Crystal  Symmetry  Case  Theory  Remark  Result  experimental value
amorphous lanthanum aluminum strontium oxynitride (La0.53Al0.29Sr0.18O1.097N0.209)  -  -  r²SCAN+rVV10  a learned potential made the glass  mass per unit volume 5.19 g/cm3  -
hexagonal Ba3Pt3Al2  P-62m, hexagonal  -  vdW-DF3-opt2  -  theoretical density 7.67 g/cm3; energy above the lowest-energy combination of other phases 98 meV atom⁻¹; N(EF) 0.53 per eV per atom  -
amorphous silicon zirconium oxynitride (Si0.88Zr0.12O0.317N1.122)  -  -  r²SCAN+rVV10  a learned potential made the glass  mass per unit volume 3.38 g/cm3  -
K2CN2  C2/m  -  r2SCAN meta-GGA  -  theoretical density 2.20 g/cm3; energy above the lowest-energy combination of other phases -162 meV atom⁻¹; cohesive energy Ec 4.38 eV per atom  -
rhombohedral Ta3Nb2Ir15  R-3m, rhombohedral  -  r2SCAN meta-GGA  -  theoretical density 20.24 g/cm3; energy above the lowest-energy combination of other phases 1 meV atom⁻¹; cohesive energy Ec 7.90 eV per atom; N(EF) 0.31 per eV per atom  -
NbNiCuAl  F-43m  -  r2SCAN meta-GGA  -  theoretical density 7.432 g/cm3; mean distance to the closest neighbouring atom 2.600 Å; lattice parameter a 6.004 Å; average of the 8 shortest interatomic distances from the Nb site 2.600 Å  -
rhombohedral VNbMoP3  R3, rhombohedral  -  r2SCAN meta-GGA  -  theoretical density 6.301 g/cm3; mean distance to the closest neighbouring atom 2.445 Å; lattice parameter a 5.618 Å; cell length c 9.623 Å; average of the 6 shortest interatomic distances from the V site 2.448 Å  -
Ta3Ni2Ga  Fd-3m  -  r2SCAN meta-GGA  -  theoretical density 13.71 g/cm3; energy above the lowest-energy combination of other phases 80 meV atom⁻¹; cohesive energy Ec 6.25 eV per atom; N(EF) 0.82 per eV per atom  -
orthorhombic SnTiO3  Amm2, orthorhombic  -  r2SCAN meta-GGA  -  theoretical density 5.614 g/cm3; mean distance to the closest neighbouring atom 1.923 Å; lattice parameter a 3.836 Å; unit-cell parameter b 5.648 Å; cell length c 5.859 Å; mean first-shell distance ⟨R⟩ for the Sn site 2.181 Å  -
tetragonal Sr11P10  I4/mmm, tetragonal  -  r²SCAN+rVV10  -  theoretical density 3.82 g/cm3  -
triclinic Sr4PdTi3O12  P-1, triclinic  -  r2SCAN meta-GGA  -  theoretical density 5.51 g/cm3  -
tetragonal Ca8InN4  I4/m, tetragonal  -  r2SCAN meta-GGA  -  theoretical density 2.92 g/cm3  -
GaSb3O6  P-1  -  r2SCAN meta-GGA  -  theoretical density 5.30 g/cm3; energy above the lowest-energy combination of other phases 12 meV atom⁻¹; cohesive energy Ec 4.32 eV per atom  -
Pt3Ag5  R-3m  -  r2SCAN meta-GGA  -  theoretical density 14.33 g/cm3; energy above the lowest-energy combination of other phases 16 meV atom⁻¹; cohesive energy Ec 3.97 eV per atom; N(EF) 0.40 per eV per atom  -
MgCdS2  P3m1  -  DFT (PBEsol)  -  theoretical density 3.519 g/cm3; mean distance to the closest neighbouring atom 2.470 Å; lattice parameter a 4.078 Å; cell length c 6.581 Å; average of the 4 shortest interatomic distances from the Cd site 2.518 Å  -
CoGe2  C2/m  -  r2SCAN meta-GGA  -  theoretical density 7.923 g/cm3; mean distance to the closest neighbouring atom 2.393 Å; lattice parameter a 8.317 Å; unit-cell parameter b 3.396 Å; cell length c 7.015 Å; β (conventional cell) 120.2 degrees  CoGe2 (face-centered orthorhombic): density 7.5 g/cm³
orthorhombic Pd3Si2  Cmcm, orthorhombic  -  r2SCAN meta-GGA  -  theoretical density 8.51 g/cm3; cohesive energy Ec 4.88 eV per atom; N(EF) 0.279 per eV per atom  -
tetragonal Hf4VN4  I4/m, tetragonal  -  r2SCAN meta-GGA  -  theoretical density 12.3 g/cm3  -
Rb2Li2SSe  P4mm  -  DFT (PBEsol)  -  theoretical density 3.348 g/cm3; mean distance to the closest neighbouring atom 2.834 Å; lattice parameter a 4.473 Å; cell length c 7.334 Å; average of the 9 shortest interatomic distances from the Rb site 3.379 Å  -
orthorhombic BaCa6Bi2SiO6  Cmcm, orthorhombic  -  r2SCAN meta-GGA  -  theoretical density 4.61 g/cm3; energy above the lowest-energy combination of other phases 25 meV atom⁻¹; cohesive energy Ec 5.15 eV per atom  -
W5MnIr6  Pmm2  -  r2SCAN meta-GGA  -  theoretical density 19.98 g/cm3; energy above the lowest-energy combination of other phases 37 meV atom⁻¹; cohesive energy Ec 7.44 eV per atom; N(EF) 0.51 per eV per atom  -
tetragonal Sr2RhPd3As4  P-4m2, tetragonal  -  r2SCAN meta-GGA  -  theoretical density 7.55 g/cm3  -
MoAs2Se  P-1  -  HSE06+D3  -  theoretical density 6.84 g/cm3; energy above the lowest-energy combination of other phases 94 meV atom⁻¹  -
tetragonal SmRu2Si2  I4/mmm, tetragonal  nonmagnetic calculation  r2SCAN meta-GGA  -  theoretical density 8.01 g/cm3; N(EF) 0.419 per eV per atom  -